r²SCAN gives Au3PdCa (space group Cmcm) a real part of the relative permittivity at 633 nm of -5.0 and an imaginary part of the dielectric function at 633 nm of 16.

r²SCAN predicts that RuHf6Sb2 (space group P-62m) has a real part of the relative permittivity at 633 nm of 2.5 and an imaginary part of the dielectric function at 633 nm of 21.

r²SCAN gives Al4Ti8C3O (space group P-3m1) a real part of the relative permittivity at 633 nm of 4.5 and an imaginary part of the dielectric function at 633 nm of 18.

r²SCAN predicts that Al2W3Si4 (space group C2) has a real part of the relative permittivity at 633 nm of 20 and an imaginary part of the dielectric function at 633 nm of 14.

r²SCAN predicts that Ag3In (space group Pmm2) has a real part of the relative permittivity at 633 nm of -20 and an imaginary part of the dielectric function at 633 nm of 13.

r²SCAN gives Zr4MgS8 (space group C2/m) a real part of the relative permittivity at 633 nm of 6.9 and an imaginary part of the dielectric function at 633 nm of 0.38.

r²SCAN predicts that Tb2Mo3Si4 (space group P21/c) has a real part of the relative permittivity at 633 nm of 6.8 and an imaginary part of the dielectric function at 633 nm of 20.

r²SCAN predicts that Pd3CaSi2 (space group P6/mmm) has a real part of the relative permittivity at 633 nm of -6.2 and an imaginary part of the dielectric function at 633 nm of 10.

r²SCAN predicts that Zn4Mg3Ba2 (space group Cmce) has a real part of the relative permittivity at 633 nm of -12 and an imaginary part of the dielectric function at 633 nm of 13.

r²SCAN predicts that ZnCu2Pd (space group I-4m2) has a real part of the relative permittivity at 633 nm of -11 and an imaginary part of the dielectric function at 633 nm of 13.

r²SCAN predicts that InPdRhBa6 (space group P312) has a real part of the relative permittivity at 633 nm of -2.7 and an imaginary part of the dielectric function at 633 nm of 9.9.

r²SCAN gives NiCoYSi2 (space group I-4m2) a real part of the relative permittivity at 633 nm of -2.1 and an imaginary part of the dielectric function at 633 nm of 11.

r²SCAN gives Au3Ag2Pd (space group Fddd) a real part of the relative permittivity at 633 nm of -8.9 and an imaginary part of the dielectric function at 633 nm of 11.

r²SCAN predicts that Fe4VTa (space group F-43m) has a real part of the relative permittivity at 633 nm of -4.1 and an imaginary part of the dielectric function at 633 nm of 30.

r²SCAN predicts that Zn4Au3Rh (space group P4/mmm) has a real part of the relative permittivity at 633 nm of -16 and an imaginary part of the dielectric function at 633 nm of 13.

r²SCAN gives BaPd2Ga5 (space group Immm) a real part of the relative permittivity at 633 nm of -11 and an imaginary part of the dielectric function at 633 nm of 22.

r²SCAN predicts that V5Ru2Ir (space group I4/mmm) has a real part of the relative permittivity at 633 nm of 0.53 and an imaginary part of the dielectric function at 633 nm of 37.

r2SCAN+rVV10 gives ZnY8P3Te4 (space group R-3m) a real part of the relative permittivity at 633 nm of 4.6 and an imaginary part of the dielectric function at 633 nm of 4.7.

r2SCAN+U predicts that HfFeSr2O6 (space group P4/mmm) has a real part of the relative permittivity at 633 nm of 4.0 and an imaginary part of the dielectric function at 633 nm of 1.9.

r²SCAN predicts that IrMn3 (space group P4/mmm) has a real part of the relative permittivity at 633 nm of 4.3 and an imaginary part of the dielectric function at 633 nm of 33.

r²SCAN gives PtNi3Sr2Sb4 (space group P-4m2) a real part of the relative permittivity at 633 nm of -2.6 and an imaginary part of the dielectric function at 633 nm of 9.3.

r²SCAN gives In3AgRh2Mg3 (space group P-62m) a real part of the relative permittivity at 633 nm of -3.0 and an imaginary part of the dielectric function at 633 nm of 17.

r2SCAN+rVV10 gives CoTaTe2 (space group P21/c) a real part of the relative permittivity at 633 nm of 8.8 and an imaginary part of the dielectric function at 633 nm of 14.

r2SCAN+U predicts that rutile MoO2 has a real part of the relative permittivity at 633 nm of 0.35 and an imaginary part of the dielectric function at 633 nm of 3.4.

r²SCAN predicts that Au6CaSr (space group Pm-3) has a real part of the relative permittivity at 633 nm of -0.45 and an imaginary part of the dielectric function at 633 nm of 10.

r²SCAN predicts that Sn2Ru2Mg (space group P4/mbm) has a real part of the relative permittivity at 633 nm of 2.3 and an imaginary part of the dielectric function at 633 nm of 14.

r²SCAN predicts that Sn3GaIr2Ba2 (space group Cm) has a real part of the relative permittivity at 633 nm of -0.81 and an imaginary part of the dielectric function at 633 nm of 11.

r²SCAN gives Mn3Cr2Ti (space group P4/mmm) a real part of the relative permittivity at 633 nm of 3.0 and an imaginary part of the dielectric function at 633 nm of 12.

r²SCAN gives CrMoV2 (space group R-3m) a real part of the relative permittivity at 633 nm of 5.9 and an imaginary part of the dielectric function at 633 nm of 32.

r²SCAN gives InAgLa (space group P-62m) a real part of the relative permittivity at 633 nm of -4.0 and an imaginary part of the dielectric function at 633 nm of 25.

r²SCAN predicts that In2PtPdLa (space group P4/nmm) has a real part of the relative permittivity at 633 nm of -5.2 and an imaginary part of the dielectric function at 633 nm of 13.

r²SCAN gives Zr6O2N (space group Pnnm) a real part of the relative permittivity at 633 nm of 4.6 and an imaginary part of the dielectric function at 633 nm of 18.